## CoGaSn2Te (P4/mmm)
r2SCAN results
plasma energy ħω_p: 1.62 eV
RMS Fermi velocity: 4.37 ×10⁵ m/s
figure of merit ρ_0λ: 86.3 ×10⁻¹⁶ Ω m²
ħω_p,min: 1.44 eV
largest principal plasma frequency: 1.93 eV
resistivity–mean free path product along the best axis: 75.1 ×10⁻¹⁶ Ω m²

## GaAl5 (Cmmm)
r2SCAN results
plasma energy ħω_p: 11.27 eV
RMS Fermi velocity: 14.5 ×10⁵ m/s
figure of merit ρ_0λ: 5.95 ×10⁻¹⁶ Ω m²
ħω_p,min: 10.81 eV
largest principal plasma frequency: 11.57 eV
resistivity–mean free path product along the best axis: 5.66 ×10⁻¹⁶ Ω m²

## Ti2CoNi (Amm2)
r2SCAN results
plasma energy ħω_p: 3.24 eV
RMS Fermi velocity: 2.59 ×10⁵ m/s
figure of merit ρ_0λ: 13.0 ×10⁻¹⁶ Ω m²
ħω_p,min: 2.89 eV
largest principal plasma frequency: 3.65 eV
resistivity–mean free path product along the best axis: 10.9 ×10⁻¹⁶ Ω m²

## copper fluoride Cu2F3 (Imm2)
r²SCAN+U results
plasma energy ħω_p: 1.81 eV
RMS Fermi velocity: 1.89 ×10⁵ m/s
figure of merit ρ_0λ: 28.5 ×10⁻¹⁶ Ω m²
ħω_p,min: 0.54 eV
largest principal plasma frequency: 3.04 eV
resistivity–mean free path product along the best axis: 10.1 ×10⁻¹⁶ Ω m²

## Y2NiCu3Ge4 (P-4m2)
r2SCAN results
plasma energy ħω_p: 4.94 eV
RMS Fermi velocity: 6.42 ×10⁵ m/s
figure of merit ρ_0λ: 13.6 ×10⁻¹⁶ Ω m²
ħω_p,min: 4.27 eV
largest principal plasma frequency: 5.25 eV
resistivity–mean free path product along the best axis: 12.0 ×10⁻¹⁶ Ω m²

## barium aluminum germanide Ba10Al3Ge7 (P63/mcm)
r2SCAN results
plasma energy ħω_p: 0.96 eV
RMS Fermi velocity: 2.15 ×10⁵ m/s
figure of merit ρ_0λ: 122 ×10⁻¹⁶ Ω m²
ħω_p,min: 0.70 eV
largest principal plasma frequency: 1.34 eV
resistivity–mean free path product along the best axis: 68.0 ×10⁻¹⁶ Ω m²

## cerium iridium silicide CeIr2Si2 (I4/mmm)
r2SCAN results
plasma energy ħω_p: 1.76 eV
RMS Fermi velocity: 1.92 ×10⁵ m/s
figure of merit ρ_0λ: 33.6 ×10⁻¹⁶ Ω m²
ħω_p,min: 1.70 eV
largest principal plasma frequency: 1.79 eV
resistivity–mean free path product along the best axis: 31.2 ×10⁻¹⁶ Ω m²

## zirconium niobium antimonide ZrNbSb (Pnma)
r2SCAN results
plasma energy ħω_p: 2.88 eV
RMS Fermi velocity: 3.74 ×10⁵ m/s
figure of merit ρ_0λ: 23.9 ×10⁻¹⁶ Ω m²
ħω_p,min: 2.53 eV
largest principal plasma frequency: 3.10 eV
resistivity–mean free path product along the best axis: 20.9 ×10⁻¹⁶ Ω m²

## YNbFe2 (P4/mmm)
r2SCAN results
plasma energy ħω_p: 2.09 eV
RMS Fermi velocity: 1.88 ×10⁵ m/s
figure of merit ρ_0λ: 23.4 ×10⁻¹⁶ Ω m²
ħω_p,min: 1.92 eV
largest principal plasma frequency: 2.18 eV
resistivity–mean free path product along the best axis: 21.4 ×10⁻¹⁶ Ω m²

## CoIrTe4 (P2/m)
r²SCAN+rVV10 results
plasma energy ħω_p: 4.21 eV
RMS Fermi velocity: 5.64 ×10⁵ m/s
figure of merit ρ_0λ: 16.8 ×10⁻¹⁶ Ω m²
ħω_p,min: 3.14 eV
largest principal plasma frequency: 4.80 eV
resistivity–mean free path product along the best axis: 12.9 ×10⁻¹⁶ Ω m²

## Mg-Ni-Sn compound Mg2Ni3Sn (R-3m)
r2SCAN results
plasma energy ħω_p: 4.05 eV
RMS Fermi velocity: 4.72 ×10⁵ m/s
figure of merit ρ_0λ: 15.5 ×10⁻¹⁶ Ω m²
ħω_p,min: 3.06 eV
largest principal plasma frequency: 5.52 eV
resistivity–mean free path product along the best axis: 9.36 ×10⁻¹⁶ Ω m²

## Sn3SbTe4 (I4/mmm)
r²SCAN+rVV10 results
plasma energy ħω_p: 3.96 eV
RMS Fermi velocity: 7.57 ×10⁵ m/s
figure of merit ρ_0λ: 26.5 ×10⁻¹⁶ Ω m²
ħω_p,min: 3.26 eV
largest principal plasma frequency: 4.27 eV
resistivity–mean free path product along the best axis: 24.5 ×10⁻¹⁶ Ω m²

## La4MgGa2 (R-3m)
r2SCAN results
plasma energy ħω_p: 2.65 eV
RMS Fermi velocity: 2.91 ×10⁵ m/s
figure of merit ρ_0λ: 21.6 ×10⁻¹⁶ Ω m²
ħω_p,min: 2.60 eV
largest principal plasma frequency: 2.67 eV
resistivity–mean free path product along the best axis: 20.9 ×10⁻¹⁶ Ω m²

## ScCo3P2 (C2/m)
r2SCAN results
plasma energy ħω_p: 2.03 eV
RMS Fermi velocity: 2.41 ×10⁵ m/s
figure of merit ρ_0λ: 29.9 ×10⁻¹⁶ Ω m²
ħω_p,min: 1.16 eV
largest principal plasma frequency: 2.39 eV
resistivity–mean free path product along the best axis: 21.0 ×10⁻¹⁶ Ω m²

## Ni-Zn compound Ni3Zn (Cmmm)
r2SCAN results
plasma energy ħω_p: 5.82 eV
RMS Fermi velocity: 4.34 ×10⁵ m/s
figure of merit ρ_0λ: 7.05 ×10⁻¹⁶ Ω m²
ħω_p,min: 5.12 eV
largest principal plasma frequency: 6.36 eV
resistivity–mean free path product along the best axis: 5.37 ×10⁻¹⁶ Ω m²

## lanthanum manganese platinum germanide La2MnPt4Ge3 (P-4m2)
r2SCAN results
plasma energy ħω_p: 2.92 eV
RMS Fermi velocity: 3.96 ×10⁵ m/s
figure of merit ρ_0λ: 24.4 ×10⁻¹⁶ Ω m²
ħω_p,min: 1.61 eV
largest principal plasma frequency: 3.39 eV
resistivity–mean free path product along the best axis: 18.9 ×10⁻¹⁶ Ω m²

## Pr-Mg-Sn compound PrMgSn (Pnma)
r2SCAN results
plasma energy ħω_p: 2.42 eV
RMS Fermi velocity: 3.73 ×10⁵ m/s
figure of merit ρ_0λ: 34.6 ×10⁻¹⁶ Ω m²
ħω_p,min: 2.08 eV
largest principal plasma frequency: 2.63 eV
resistivity–mean free path product along the best axis: 31.8 ×10⁻¹⁶ Ω m²

## Ti-Al compound Ti3Al (I4/mmm)
r2SCAN results
plasma energy ħω_p: 2.30 eV
RMS Fermi velocity: 2.15 ×10⁵ m/s
figure of merit ρ_0λ: 23.0 ×10⁻¹⁶ Ω m²
ħω_p,min: 1.53 eV
largest principal plasma frequency: 2.60 eV
resistivity–mean free path product along the best axis: 19.2 ×10⁻¹⁶ Ω m²

## Ti6GaN (R-3)
r2SCAN results
plasma energy ħω_p: 1.72 eV
RMS Fermi velocity: 1.53 ×10⁵ m/s
figure of merit ρ_0λ: 26.9 ×10⁻¹⁶ Ω m²
ħω_p,min: 1.66 eV
largest principal plasma frequency: 1.75 eV
resistivity–mean free path product along the best axis: 26.3 ×10⁻¹⁶ Ω m²

## strontium iridium germanide Sr3IrGe3 (Cmcm)
r2SCAN results
plasma energy ħω_p: 2.55 eV
RMS Fermi velocity: 3.72 ×10⁵ m/s
figure of merit ρ_0λ: 29.7 ×10⁻¹⁶ Ω m²
ħω_p,min: 1.24 eV
largest principal plasma frequency: 3.85 eV
resistivity–mean free path product along the best axis: 13.9 ×10⁻¹⁶ Ω m²

## Mg-Ni-Cu compound Mg6Ni5Cu (Cmmm)
r2SCAN results
plasma energy ħω_p: 5.65 eV
RMS Fermi velocity: 6.55 ×10⁵ m/s
figure of merit ρ_0λ: 11.4 ×10⁻¹⁶ Ω m²
ħω_p,min: 5.34 eV
largest principal plasma frequency: 5.84 eV
resistivity–mean free path product along the best axis: 10.4 ×10⁻¹⁶ Ω m²

## Cu-Hf-Sn compound Cu2HfSn (P63/mmc)
r2SCAN results
plasma energy ħω_p: 2.98 eV
RMS Fermi velocity: 5.41 ×10⁵ m/s
figure of merit ρ_0λ: 31.5 ×10⁻¹⁶ Ω m²
ħω_p,min: 2.91 eV
largest principal plasma frequency: 3.02 eV
resistivity–mean free path product along the best axis: 31.0 ×10⁻¹⁶ Ω m²

## Pd-Pt-Cu-Ga compound PdPtCuGa (F-43m)
r2SCAN results
plasma energy ħω_p: 6.97 eV
RMS Fermi velocity: 8.02 ×10⁵ m/s
figure of merit ρ_0λ: 8.73 ×10⁻¹⁶ Ω m²

## W-Rh-Pt compound WRhPt (Imm2)
r2SCAN results
plasma energy ħω_p: 6.48 eV
RMS Fermi velocity: 6.71 ×10⁵ m/s
figure of merit ρ_0λ: 8.23 ×10⁻¹⁶ Ω m²
ħω_p,min: 4.12 eV
largest principal plasma frequency: 8.65 eV
resistivity–mean free path product along the best axis: 4.57 ×10⁻¹⁶ Ω m²